Computed values

Compound	Space group	Functional	Remark	Net moment per formula unit [μB]
CaLa2VO6	No. 148	r2SCAN+D3(BJ)	-	1.0
Fe6CoPt2Ni	No. 99	r²SCAN	another spin order may be lower	21.10
LiMgPdSn-type MnFeCoGe	-	r²SCAN	-	4.0
FePd5	No. 155	OFR2	-	4.93
BaRuNi3O8	No. 166	SOGGA11	another spin order may be lower	3.94
Ag3TaS4	Pmn21	r2SCAN+rVV10	-	0.00
SrCa2Zn	No. 63	r²SCAN	-	0.31
ZrMnOs	No. 74	r²SCAN	-	0.00